Computed values

[DFT-r2SCAN] Ca2BiO2(AsO4) [Cmc21]: ρ_calc = 5.20 g/cm3, formation energy with respect to competing phases = -43 meV per atom, E_coh = 4.94 eV per atom
[r2SCAN+rVV10] KNb3Te6 (potassium niobium telluride) [P-62m, hexagonal]: ρ_calc = 5.49 g/cm3, E_coh = 4.30 eV per atom, total density of states (TDOS) at EF = 0.52 per eV per atom
[r2SCAN+rVV10] LaAsTe [Pnma]: ρ_calc = 6.64 g/cm3, formation energy with respect to competing phases = -58 meV per atom, E_coh = 4.79 eV per atom
[r2SCAN+rVV10] BaMo2As2 (barium molybdenum arsenide) [R-3, rhombohedral]: ρ_calc = 6.02 g/cm3, E_coh = 4.73 eV per atom, total density of states (TDOS) at EF = 0.629 per eV per atom
[r2SCAN+rVV10] O8 S3 [P1, triclinic]: ρ_calc = 2.47 g/cm3, formation energy with respect to competing phases = 33 meV per atom, E_coh = 4.02 eV per atom
[DFT-r2SCAN] SmBiV2O8 [I4132]: ρ_calc = 5.86 g/cm3, formation energy with respect to competing phases = 123 meV per atom
[DFT-r2SCAN] LuScCo6B4 (lutetium scandium cobalt boride) [P6/mmm, hexagonal]: ρ_calc = 8.33 g/cm3, formation energy with respect to competing phases = 8 meV per atom, E_coh = 5.57 eV per atom, total density of states (TDOS) at EF = 0.35 per eV per atom
[DFT-r2SCAN] Co2Mn3O8 (cobalt manganese oxide) [R-3m, rhombohedral]: ρ_calc = 5.14 g/cm3, formation energy with respect to competing phases = 71 meV per atom, E_coh = 4.95 eV per atom [experiment: Co2Mn3O8 (orthorhombic, Pmn21): density = 5.13 g/cm³]